Simulation summary

| crystal | method | constant-pressure heat capacity at 300 K calculated with PBEsol [J/(mol K)] |
|---|---|---|
| zinc-blende BeSe | PBEsol, quasi-harmonic to first order, at constant pressure | 39.8 |